TiNbO4 (P-42_1m, tetragonal) by MACE-MPA-0 (machine-learned potential) => unit cell volume 138.3 Å³, number of atoms in the cell 12
ThTe3 (Cmcm) by r²SCAN+D4 => unit cell volume 514.1 Å³, number of atoms in the cell 16
EuFe4Pt4Al4 (I4/mmm, tetragonal) by PBE+U => unit cell volume (Z = 2) 410.8 Å³
LiBa2NCl2 (R3m, rhombohedral) by r2SCAN => unit cell volume (hexagonal axes, Z = 3) 468.5 Å³, volume per atom 26.03 Å³
zincospiroffite (Zn2Te3O8) by HSE06 => unit cell volume (Z = 4) 788.3 Å³, volume per atom 15.16 Å³
Mg2YNi2 (I4/mmm, tetragonal) by PBEsol => unit cell volume (10 atoms) 178.6 Å³
Tl2S (R3) by vdW-DF3-opt2 => unit cell volume (hexagonal axes) 2393 Å³, number of formula units Z 27
NaRb2TlBr6 (R-3) by SevenNet-0 (machine-learned potential) => unit cell volume (hexagonal axes) 1098 Å³, number of formula units Z 3
CaMgAl (P-62m, hexagonal) by r2SCAN => unit cell volume 231.4 Å³, number of atoms in the cell 9
K3SbTe4 (R3c, rhombohedral) by PET-OMAD-S+D3(BJ) (machine-learned potential) (remark: doubtful) => unit cell volume (hexagonal axes) 1564 Å³, number of atoms in the cell 48
Mg2CdAs2 (P3m1, trigonal) by HSE06 => unit cell volume (Z = 1) 108.8 Å³
TaTiSe2Te2 (P3m1) by rev-vdW-DF2 => unit cell volume 148.5 Å³, number of formula units Z 1, volume per atom 24.75 Å³
LiCaBi (F-43m, cubic) by PBE => unit cell volume (12 atoms) 320.0 Å³, volume per atom 26.67 Å³
Si3Te4 (C2/m) by SevenNet-l3i5 (machine-learned potential) => unit cell volume (14 atoms) 379.2 Å³, volume per atom 27.09 Å³
Cs2LaAgBr6 (Fm-3m) by r2SCAN => unit cell volume 1525 Å³, number of atoms in the cell 40, volume per atom 38.14 Å³
Nb3WMo4 (P4/mmm, tetragonal) by PET-MAD-S 1.6 (machine-learned potential) => unit cell volume (8 atoms) 132.5 Å³
Pt2Al3 (P-3m1, trigonal) by LDA => unit cell volume (Z = 1) 77.66 Å³
Ca4SnGeTe6 (C2/m, monoclinic) by r2SCAN => unit cell volume 762.3 Å³, number of formula units Z 2
Ga5P2As3 (R3m, rhombohedral) by SevenNet-0 (machine-learned potential) => unit cell volume (hexagonal axes) 675.2 Å³, number of formula units Z 3
HfTiNbSn (P4mm, tetragonal) by r²SCAN+SOC => unit cell volume 77.93 Å³, number of formula units Z 1
HfZrN2 (P63/mmc) by r2SCAN => unit cell volume (8 atoms) 95.04 Å³
Sr3CaAu (Pm-3m, cubic) by r2SCAN => unit cell volume (Z = 1) 232.2 Å³, volume per atom 46.45 Å³
rutile-type PdF2 (P42/mnm) by PBEsol => unit cell volume 80.76 Å³, number of atoms in the cell 6
Mg4Ni (I4/m) by r2SCAN => unit cell volume 185.9 Å³, number of atoms in the cell 10
AuInTe2 (I-42m, tetragonal) by r2SCAN => unit cell volume (16 atoms) 559.2 Å³, volume per atom 34.95 Å³
BaCdIn3 (I4mm, tetragonal) by WC => unit cell volume 282.9 Å³, number of formula units Z 2
B20 NiSi (P2_13, cubic) by r2SCAN => unit cell volume (8 atoms) 88.99 Å³
Na2Cr(CO3)(PO4) (P21/m) by r²SCAN+U => unit cell volume 293.5 Å³, number of atoms in the cell 24, volume per atom 12.23 Å³
zinc-blende InSb by PET-MAD-S 1.6 (machine-learned potential) => unit cell volume (8 atoms) 279.8 Å³
Pt3Si (I4/mcm, tetragonal) by PBEsol => unit cell volume 232.0 Å³, number of atoms in the cell 16
Lu4Te3S4 (C2/m, monoclinic) by MACE-MPA-0 (machine-learned potential) => unit cell volume (Z = 2) 576.3 Å³
Ru2Ni3AlSi4 (Cmmm, orthorhombic) by MACE-MPA-0 (machine-learned potential) => unit cell volume 237.5 Å³, number of atoms in the cell 20